First-principles data

r2SCAN run on MoSiP (P4/nmm) finished: unit cell volume (6 atoms) = 85.44 Å³, volume per atom = 14.24 Å³